Computed values

MS-PBEl predicts that PtCu2Al [F-43m] has a cell volume of 207.9 Å³, a number of atoms in the cell of 16 and a volume per atom of 13.00 Å³.
PET-MAD-S 1.6+D3(BJ) (machine-learned potential) predicts that ordered BaS0.75Se0.25 [Pm-3m] has a cell volume (8 atoms) of 267.4 Å³ and a volume per atom of 33.42 Å³.
PET-OMat-S (machine-learned potential) gives TiTa2RhAl8 [Pmm2] a cell volume (12 atoms) of 188.5 Å³.
r2SCAN predicts that Ti5Mo3 [P4/mmm] has a cell volume of 130.2 Å³, a number of atoms in the cell of 8 and a volume per atom of 16.27 Å³.
r2SCAN gives KBeAs [P-6m2] a cell volume of 67.92 Å³, a number of atoms in the cell of 3 and a volume per atom of 22.64 Å³.
r2SCAN gives ordered Cd0.75Mg0.25O [Cmmm] a cell volume (16 atoms) of 196.8 Å³.
r²SCAN+U gives NaCo2F6 [C2] a cell volume (Z = 6) of 665.8 Å³.
r2SCAN gives SrVMnB6 [Imm2] a cell volume of 176.8 Å³, a number of formula units Z of 2 and a volume per atom of 9.820 Å³.
PBEsol gives RuCo3Ni3 [R3m] a cell volume (hexagonal axes, 21 atoms) of 229.6 Å³.
PBEsol predicts that lithium aluminum diselenide (LiAlSe2) [I-42d] has a cell volume of 366.2 Å³ and a number of formula units Z of 4.
r²SCAN+rVV10 predicts that chalcopyrite AuInSe2 has a cell volume (Z = 4) of 435.2 Å³.
SevenNet-0 (machine-learned potential) predicts that Co2Ni [P-3m1] has a cell volume of 32.64 Å³ and a number of atoms in the cell of 3.
r2SCAN predicts that LaPd5 [P6/mmm] has a cell volume (6 atoms) of 110.5 Å³ and a volume per atom of 18.42 Å³.
r2SCAN gives LaY3 [Cmcm] a cell volume (Z = 4) of 559.5 Å³.
WC gives KInF3 [R3] a cell volume (hexagonal axes, Z = 6) of 569.1 Å³ and a volume per atom of 18.97 Å³.
PET-OMAD-S (machine-learned potential) predicts that potassium metatantalate (KTaO3) [Cmmm] has a cell volume of 266.0 Å³ and a number of formula units Z of 4.
r2SCAN gives CsCuGeS4 [P4_2/mnm] a cell volume of 913.9 Å³ and a number of formula units Z of 4.
r2SCAN gives Hf3Zr2Sn3B [P6_3/mcm] a cell volume (Z = 2) of 360.7 Å³.
PBEsol gives Sc3TaO [Pm-3m] a cell volume (Z = 1) of 83.47 Å³.
HISS+SOC predicts that AuCu I has a cell volume of 29.34 Å³ and a number of formula units Z of 1.
MACE-MPA-0 (machine-learned potential) gives ZrSH2 [R3m] a cell volume (hexagonal axes) of 134.8 Å³ and a number of formula units Z of 3.
LDA gives SrLi2Al3 [P6/mmm] a cell volume of 116.7 Å³ and a number of atoms in the cell of 6.
PBEsol gives Sr2MnCoO6 [P4/mmm] a cell volume of 108.0 Å³, a number of atoms in the cell of 10 and a volume per atom of 10.80 Å³.
LAK predicts that Li3AlP2 [Ibam] has a cell volume (Z = 4) of 400.3 Å³.
HSE06 predicts that Zr3Ru12AlC4 [P4/mmm] has a cell volume (20 atoms) of 261.2 Å³.
SevenNet-l3i5+D3(BJ) (machine-learned potential) predicts that Mg4CaO5 [Immm] has a cell volume (20 atoms) of 205.3 Å³.
MACE-MPA-0 (machine-learned potential) gives HgMg3S2Se2 [P3m1] a cell volume (8 atoms) of 209.5 Å³.
r²SCAN+U+rVV10 predicts that RbNaMn2O4 [Pmn2_1] has a cell volume (16 atoms) of 200.0 Å³ and a volume per atom of 12.50 Å³.
r²SCAN+rVV10 predicts that Cu3Ga2P4 [P-6m2] has a cell volume of 152.3 Å³ and a number of formula units Z of 1.
r2SCAN predicts that NaLi2AlF6 [R3] has a cell volume (hexagonal axes, 30 atoms) of 306.9 Å³.
PET-OMAD-S (machine-learned potential) predicts that GaAl4BP6 [P3m1] has a cell volume of 226.5 Å³, a number of atoms in the cell of 12 and a volume per atom of 18.88 Å³.
PBEsol gives Cd3MgS2Se2 [Cmm2] a cell volume of 413.0 Å³ and a number of formula units Z of 2.